Simulation summary

As measured, Tl3AsSe3 (R3m) has a density of 7.83 g/cm³. We ran r2SCAN+rVV10 on rhombohedral Tl3AsSe3 (R3m) and found that its E above hull is 0.0 meV/atom, its cohesive energy (E_coh) is 2.97 eV atom⁻¹, its ρ is 7.63 g/cm3 and its formation energy with SOC is -0.315 eV atom⁻¹.
We ran r2SCAN meta-GGA on hexagonal SrCdOS (P6_3mc) and found that its E above hull is 0.0 meV/atom, its cohesive energy (E_coh) is 4.08 eV atom⁻¹ and its ρ is 4.77 g/cm3.
We ran r2SCAN+rVV10 on monoclinic CsCu2IBrCl (P2_1/m) and found that its E above hull is 0.0 meV/atom, its cohesive energy (E_coh) is 3.20 eV atom⁻¹, its ρ is 4.89 g/cm3 and its formation energy with SOC is -0.979 eV atom⁻¹.
When BaPr2PdO5 (P4/mbm) is calculated with r2SCAN meta-GGA (remark: 4f levels left out), the E above hull is 0.0 meV/atom and the ρ is 7.28 g/cm3.
When tetragonal Cs3LaI6 (P4_2/m) is calculated with r2SCAN+rVV10, the E above hull is 0.0 meV/atom, the cohesive energy (E_coh) is 3.34 eV atom⁻¹, the ρ is 4.49 g/cm3 and the formation energy with SOC is -1.793 eV atom⁻¹.
We ran r2SCAN meta-GGA on hexagonal CsGaGeO4 (P6_3) and found that its E above hull is 16 meV/atom, its cohesive energy (E_coh) is 4.68 eV atom⁻¹ and its ρ is 4.60 g/cm3.
When orthorhombic Hf2Se3S (Pmn2_1) is calculated with r2SCAN+rVV10, the E above hull is 6 meV/atom, the cohesive energy (E_coh) is 5.70 eV atom⁻¹, the ρ is 6.96 g/cm3 and the formation energy with SOC is -1.602 eV atom⁻¹.
When monoclinic Tl3CrPu2Se6 (C2/m) is calculated with r2SCAN+rVV10, the E above hull is 44 meV/atom, the cohesive energy (E_coh) is 3.99 eV atom⁻¹, the ρ is 8.16 g/cm3 and the formation energy with SOC is -1.078 eV atom⁻¹.
When KVO2F2 (P21/m) is calculated with r2SCAN meta-GGA, the E above hull is 21 meV/atom, the cohesive energy (E_coh) is 5.00 eV atom⁻¹ and the ρ is 2.98 g/cm3.
We ran r2SCAN+U+rVV10 on monoclinic RbTiSnCl6 (C2) and found that its E above hull is 49 meV/atom, its ρ is 2.82 g/cm3 and its formation energy with SOC is -1.710 eV atom⁻¹.
When cubic Cs2HgTe (Fm-3m) is calculated with r2SCAN+rVV10, the E above hull is 12 meV/atom, the cohesive energy (E_coh) is 2.14 eV atom⁻¹, the ρ is 5.68 g/cm3 and the formation energy with SOC is -0.916 eV atom⁻¹.
We ran r2SCAN meta-GGA on Zr2TiPt4Sb4 (I-42m) and found that its E above hull is 4 meV/atom, its cohesive energy (E_coh) is 5.42 eV atom⁻¹, its ρ is 10.02 g/cm3 and its formation energy with SOC is -0.952 eV atom⁻¹.
When orthorhombic HgPbP14 (Pnma) is calculated with r2SCAN meta-GGA, the E above hull is 0.0 meV/atom, the cohesive energy (E_coh) is 3.23 eV atom⁻¹, the ρ is 3.88 g/cm3 and the formation energy with SOC is -0.054 eV atom⁻¹.
When CuMg30CrO32 (P4/mmm) is calculated with r2SCAN+U, the E above hull is 23 meV/atom and the ρ is 3.78 g/cm3.
We ran r2SCAN+rVV10 on monoclinic Rb2Nd2NpS6 (C2/m) (remark: 4f levels left out) and found that its E above hull is 22 meV/atom, its ρ is 4.34 g/cm3 and its net magnetic moment excluding 4f moments is 0.00 μB per formula unit.
When C14H34N12O12S4 (P-1) is calculated with r2SCAN+rVV10, the E above hull is 86 meV/atom, the cohesive energy (E_coh) is 4.37 eV atom⁻¹ and the ρ is 1.69 g/cm3.
When rhombohedral CdAlBiTe (R3m) is calculated with r2SCAN+rVV10, the E above hull is 12 meV/atom, the cohesive energy (E_coh) is 2.78 eV atom⁻¹, the ρ is 5.98 g/cm3 and the formation energy with SOC is -0.224 eV atom⁻¹.
We ran r2SCAN meta-GGA on orthorhombic Ba2InGaO5 (Imma) and found that its E above hull is 0.0 meV/atom, its cohesive energy (E_coh) is 5.09 eV atom⁻¹ and its ρ is 6.33 g/cm3.
We ran r2SCAN+rVV10 on FrAgPuS3 (Cmcm) and found that its E above hull is 0.0 meV/atom, its ρ is 6.70 g/cm3 and its formation energy with SOC is -1.426 eV atom⁻¹.
When AgSeO4 (P21/c) is calculated with r2SCAN+rVV10, the E above hull is 60 meV/atom, the cohesive energy (E_coh) is 3.35 eV atom⁻¹ and the ρ is 5.42 g/cm3.
We ran r2SCAN meta-GGA on triclinic SrAg2GeSeS3 (P1) and found that its E above hull is 5 meV/atom, its cohesive energy (E_coh) is 3.71 eV atom⁻¹ and its ρ is 4.89 g/cm3.
When SrCu4TiO(PO4)4 (P4212) is calculated with r2SCAN+U, the E above hull is 0.0 meV/atom and the ρ is 4.09 g/cm3.
When AcPuO4(OH)2 (P-1) is calculated with r2SCAN+U, the E above hull is 70 meV/atom and the ρ is 7.47 g/cm3.
When trigonal C4H8CdF4MoN2O4 (P3_221) is calculated with r2SCAN+rVV10, the E above hull is 148 meV/atom, the cohesive energy (E_coh) is 4.49 eV atom⁻¹ and the ρ is 2.88 g/cm3.
We ran r2SCAN+U on rhombohedral CaPuF6 (R-3m) and found that its E above hull is 70 meV/atom and its ρ is 3.85 g/cm3.
When Cs2TcI4Br2 (C2/m) is calculated with r2SCAN+rVV10, the E above hull is 39 meV/atom, the cohesive energy (E_coh) is 2.97 eV atom⁻¹, the ρ is 4.89 g/cm3 and the formation energy with SOC is -1.075 eV atom⁻¹.
We ran r2SCAN meta-GGA on trigonal TlHgRhF6 (P312) and found that its E above hull is 18 meV/atom, its cohesive energy (E_coh) is 3.26 eV atom⁻¹, its ρ is 6.24 g/cm3 and its formation energy with SOC is -1.757 eV atom⁻¹.
When triclinic MnCl3 (P-1) is calculated with r2SCAN+U+rVV10, the E above hull is 0.0 meV/atom and the ρ is 2.89 g/cm3.
When C17H16F2O2 (P-1) is calculated with r2SCAN+rVV10, the E above hull is 174 meV/atom, the cohesive energy (E_coh) is 5.04 eV atom⁻¹ and the ρ is 1.40 g/cm3.
When FrMnBr3 (P63/mmc) is calculated with r2SCAN+U+rVV10, the E above hull is 0.0 meV/atom, the ρ is 5.22 g/cm3 and the formation energy with SOC is -1.619 eV atom⁻¹.
We ran r2SCAN+rVV10 on monoclinic K2CeAcSe4 (P2/m) and found that its E above hull is 6 meV/atom, its cohesive energy (E_coh) is 4.66 eV atom⁻¹, its ρ is 4.85 g/cm3 and its formation energy with SOC is -2.054 eV atom⁻¹.
We ran r2SCAN+rVV10 on tetragonal CsRbOsO4 (I-4) and found that its E above hull is 97 meV/atom, its cohesive energy (E_coh) is 4.57 eV atom⁻¹, its ρ is 4.33 g/cm3 and its formation energy with SOC is -1.487 eV atom⁻¹.